Calculated properties

Compound & Symmetry & Functional & Result \\
\hline
MnTeSe4 & C2/m & r2SCAN+rVV10 & one-dimensional r.m.s. amplitude of vibration of manganese atoms at 0 K 0.045 Å; one-dimensional r.m.s. amplitude of vibration of tellurium atoms at 0 K 0.040 Å; one-dimensional r.m.s. amplitude of vibration of selenium atoms at 0 K 0.046 Å \\
inverse spinel copper(II) gallate & Imma & r²SCAN & one-dimensional r.m.s. amplitude of vibration of copper atoms at 0 K 0.039 Å; one-dimensional r.m.s. amplitude of vibration of gallium atoms at 0 K 0.036 Å; one-dimensional r.m.s. amplitude of vibration of oxygen atoms at 0 K 0.051 Å \\